Computed values

Task: estimate the DFT-PBEsol result for Pt10GaSn (space group P-1, No. 2).
Answer: energy of formation -0.24 eV per atom

Task: estimate the PET-OMat-S (machine-learned potential) result for FeNiZn4Cd2 (space group P4/mmm).
Answer: energy of formation 0.07 eV per atom